Calculated properties

CuInSeS [No. 24], Cu–In exchange defect, charge: 0 | r2SCAN meta-GGA | formation energy of a close antisite pair 0.87 eV
HfTaRh₂ [No. 2] | optB88-vdW | theoretical bandgap 0.00 eV
Na₁₄Cd₂O₉ [No. 147], Na-site vacancy, Wyckoff position 2c at (0, 0, 0.25) | r2SCAN with HSE06 band edges (remark: further charges may be stable) | (0/−) level relative to the valence band maximum 1.38 eV | (0/−) level's depth below the conduction band minimum 1.51 eV
Ba₂UO₂(PO₄)₂ (001) [No. 2], top layer P, then O, from the bulk band edges | HSE06 hybrid DFT | surface electron affinity 4.60 eV
Sc3Pd4 [R-3] | r2SCAN meta-GGA | ε2^inter(0.5 eV) 97 | ε2^inter(0.75 eV) 69 | ε2^inter(1 eV) 39 | ε2^inter(1.25 eV) 21 | ε2^inter(1.5 eV) 14 | ε2^inter(2 eV) 10
MnCoGa [No. 107] | r2SCAN meta-GGA | spontaneous magnetization 1.52 T | spin polarization P at the Fermi energy 100 %
YTh₄N₅ [No. 166] | r2SCAN, quasi-harmonic to first order | r2SCAN-calculated average linear thermal expansivity at T = 300 K 7.3 ppm/°C | r²SCAN mean coefficient of linear thermal expansion (CLTE) between 300 and 1000 K 8.0 ppm/°C | r2SCAN Grüneisen parameter γ at 300 K 1.74 | (∂P/∂T)_V at 300 K (r2SCAN) 3.85 MPa/K
SrAl₂O₄ [No. 4], biaxial ε∥ = -1.5%, (010) plane | TM | onset energy of strong light absorption (abs. coeff. 10/μm) 5.692 eV | reflectivity R(λ = 589 nm) 7.446 % | 589 nm refractive index 1.750 | optical extinction coefficient at a wavelength of 589 nm 0.000 | 193 nm refractive index 2.149 | optical extinction coefficient at a wavelength of 193 nm 0.271; vs measured: unstrained SrAl2O4 (P21): refractive index 1.663 (at 589 nm, greatest principal value)
CsRa2I5 [Immm] | r2SCAN+rVV10 | distance between the nearest radium and iodine atoms 3.40 angstrom | distance between the nearest cesium and iodine atoms 4.21 angstrom
MgHgS₂ (100) [No. 33], 10.6 Å thick | TASK | surface electron affinity 3.50 eV
BaY2Si2O7F2 [P-1], interstitial H | r2SCAN with HSE06 band edges | (+/−) level relative to the valence band maximum 4.15 eV | (+/−) level's depth below the conduction band minimum 2.78 eV
ZrTi₃Co₄Ni₄Zn₄ [No. 23] | r2SCAN meta-GGA | calculated density 8.051 g/cm^3 | mean distance to the closest neighbouring atom 2.503 angstrom | lattice parameter a 5.598 angstrom | b lattice parameter 6.358 angstrom | unit cell dimension c 11.21 angstrom | average distance from Ti to its 12 nearest neighbors 2.613 angstrom
Pt2Cu2Mn [R-3m] | mBEEF (remark: not the ground state; doubtful: it includes the strain energy of another functional's geometry) | ΔEf -0.04 eV/atom
Ti(CO₃)₂ [No. 14] | r2SCAN shifted to the HSE06 gap | static refractive index n(0) 1.91 | clamped-ion dielectric permittivity ε(∞) 3.64 | 589 nm refractive index 1.98 | optical birefringence (λ → ∞) 0.252 | double refraction for 589 nm light 0.271 | Abbe coefficient 17
PbCd₂Ni₆Te₃O₁₈ [No. 176] | r2SCAN+U | Pb 6s orbital occupancy per atom 1.9 | occupied Pb 6s band centre relative to the VBM -5.93 eV | Pb 6p orbital occupancy per atom 0.8 | occupied Pb 6p band centre relative to the VBM -3.37 eV | Cd 4d orbital occupancy per atom 9.9 | occupied Cd 4d band centre relative to the VBM -6.61 eV
Y₂Th [No. 166] | r2SCAN meta-GGA | elastic shear modulus 32 GPa | Young's modulus 78 GPa